Formula	Symmetry	System	Method	Remark	Result
BaMnTeO6	P312	-	r2SCAN, from the elastic constants	-	longitudinal sound speed of a polycrystal 5.65 km/s; shear sound speed of a polycrystal 3.00 km/s; Debye temperature from the elastic constants 400 K
CoCl2·4H2O	P21/c	-	r2SCAN+U+rVV10	-	distance to the next valence band of its spin 0.00 eV
wurtzite ZnO	P6$_3$mc, no. 186	lithium replacing zinc paired with nitrogen replacing oxygen	HSE06	the host may rearrange around Li_Zn–N_O(+4)	net spin moment (charge +4) 0 μB
BiCuSe2	Pnma	-	r2SCAN+rVV10	-	mean electron effective mass 0.46 m_e
Cu2SiSe3	Cc	-	r2SCAN+D4	-	volume 20.4 Å³/atom
Hf$_2$ZrTe$_5$Se	Cm, no. 8	-	HSE06+D3(BJ)	-	calculated band gap 0.00 eV
CoSc$_7$Cl$_{12}$(31$\bar{4}$2) slab	R$\bar{3}$, no. 148	Sc-terminated, with CoSc$_5$Cl$_{12}$ beneath	r²SCAN	-	outer atoms move out from slab middle (Sc) -0.36 Å
half-Heusler TiPtSn	F-43m	-	HSE06	-	electronic permittivity 16.7; refractive index 4.09; birefringence 0.000; reflectance below the gap 0.368; electronic polarisability 11.9 Å³ per formula unit